Simulation summary

SCAN predicts that LuCo (R-3m) (remark: doubtful: it includes the strain energy of another functional's geometry) has a formation energy of 0.2 eV/atom.
r2SCAN meta-GGA gives BiScUO$_{6}$ (#163) a formation energy of -2.9 eV/atom.
HSE06 hybrid DFT gives ScRh$_{3}$B$_{2}$ (#191) a formation energy of -0.9 eV/atom.
r2SCAN+rVV10 predicts that LiMn$_{3}$S$_{4}$F$_{2}$ (#164) has a formation energy of -1.5 eV/atom.
r2SCAN meta-GGA predicts that CaRu2O6 (P-31m) has a formation energy of -1.6 eV/atom.
r2SCAN+rVV10 gives Y$_{4}$SiS$_{3}$ (#139) a formation energy of -2.0 eV/atom.
MACE-MPA-0 (machine-learned potential) predicts that CsRbOsO4 (I-4) has a formation energy of -1.5 eV/atom.
vdW-DF gives LuInSe2 (R3m) (remark: doubtful: it includes the strain energy of another functional's geometry) a formation energy of -1.4 eV/atom.
r2SCAN meta-GGA predicts that Ba$_{2}$RhAuGa (#129) has a formation energy of -0.7 eV/atom.
r2SCAN meta-GGA predicts that GaAlO$_{3}$ (#155) has a formation energy of -2.7 eV/atom.
r2SCAN meta-GGA predicts that Pb4CdTe5 (I4/m) has a formation energy of -0.5 eV/atom.
RPA@r2SCAN gives ZrRhAgSn (#216) a formation energy of -0.5 eV/atom.
r2SCAN meta-GGA gives FeCo2B (Pnma) a formation energy of -0.2 eV/atom.
r2SCAN meta-GGA gives Zn$_{8}$Si$_{18}$O$_{41}$(BO$_{3}$)$_{2}$ (#5) a formation energy of -2.7 eV/atom.
RPA@r2SCAN gives Cr2CoB2 (Immm) a formation energy of -0.3 eV/atom.
OFR2 predicts that SbGa$_{3}$P$_{3}$As (#160) has a formation energy of -0.2 eV/atom.